With r²SCAN, we obtain for a neutral germanium-on-phosphorus antisite (Ge$_{\mathrm{P}}$) in tetragonal AuGeP$_2$ in I$\bar{4}$2d (32-atom cell, from the pure elements) a formation energy E$_f$ of 0.23 eV.
With r²SCAN, we obtain for a neutral Ga interstitial in GaAl5As4Sb2 in P2 (24-atom cell, from the pure elements) a formation energy E$_f$ of 2.68 eV.
With HSE06, we obtain for a neutral native molybdenum interstitial (Mo$_{\mathrm{i}}$) in triclinic TaMo$_3$Se$_6$Te$_2$ in P1 (24-atom cell, from the pure elements) (remark: doubtful: it includes the strain energy of another functional's geometry) a formation energy E$_f$ of 1.26 eV.
With LDA, we obtain for a neutral zirconium-site vacancy (V$_{\mathrm{Zr}}$) in tetragonal ZrGa$_2$Al in I$\bar{4}$m2 (36-atom cell, from the pure elements) (remark: doubtful: it includes the strain energy of another functional's geometry) a formation energy E$_f$ of 3.34 eV.
Calculations on a neutral Cu-on-La antisite in Ca2LaCu in P4mm (32-atom cell, from the pure elements) with PET-OMat-S (machine-learned potential) yield a formation energy E$_f$ of 0.91 eV.
Calculations on a neutral tellurium-site vacancy (V$_{\mathrm{Te}}$) (site 5 of 8) in monoclinic ordered Mg$_{0.125}$Cd$_{0.625}$Hg$_{0.25}$Te in Pm (32-atom cell, from the pure elements) with r2SCAN+SOC (remark: doubtful: it includes the strain energy of another functional's geometry) yield a formation energy E$_f$ of 0.35 eV.
With r²SCAN, we obtain for a neutral sulfur vacancy defect in orthorhombic copper zinc germanium sulfide (lattice site 2a (0 0.34 0.87), μ_S at the S-rich limit) a formation energy E$_f$ of 2.30 eV.
Calculations on neutral nitrogen in an interstitial position (N$_{\mathrm{i}}$) in trigonal Y$_3$Sc$_3$IrTe$_2$ in P31m (27-atom cell, from the pure elements) with r²SCAN yield a formation energy E$_f$ of -2.83 eV.
Calculations on a neutral magnesium-site vacancy (V$_{\mathrm{Mg}}$) in rhombohedral Mg$_8$Au$_6$Al in R$\bar{3}$ (Mg-rich) with r²SCAN yield a formation energy E$_f$ of 1.78 eV.
Calculations on a neutral Zn vacancy (site 1 of 2) in Zn3Al in I4/mmm (32-atom cell, Zn-rich) with PBEsol yield a formation energy E$_f$ of 0.48 eV.
With HSE06, we obtain for a neutral sulfur-site vacancy (V$_{\mathrm{S}}$) in monoclinic Ag$_2$HgSiSe$_3$S in Cm (S-rich) a formation energy E$_f$ of 2.07 eV.
Calculations on a neutral oxygen-site vacancy (V$_{\mathrm{O}}$) (site 1 of 3) in monoclinic RbTaP$_2$O$_8$ in C2/m (36-atom cell, from the pure elements) with r²SCAN yield a formation energy E$_f$ of 5.06 eV.
With HSE06, we obtain for a neutral Co vacancy in CoCuAl in P21/m (24-atom cell, from the pure elements) (remark: doubtful: it includes the strain energy of another functional's geometry) a formation energy E$_f$ of 1.52 eV.
With HSE06, we obtain for a neutral Mo-on-Ti antisite in Ti2MoCu in Fm-3m (32-atom cell, from the pure elements) (remark: doubtful: it includes the strain energy of another functional's geometry) a formation energy E$_f$ of 0.82 eV.
With r²SCAN, we obtain for neutral lithium in an interstitial position (Li$_{\mathrm{i}}$) in rhombohedral BaLaNO in R3m (28-atom cell, from the pure elements) a formation energy E$_f$ of 1.06 eV.
With r²SCAN, we obtain for a neutral oxygen-site vacancy (V$_{\mathrm{O}}$) in κ-Ga$_2$O$_3$ (site 4a at 0.02 0.17 0.14, O-rich) a formation energy E$_f$ of 4.24 eV.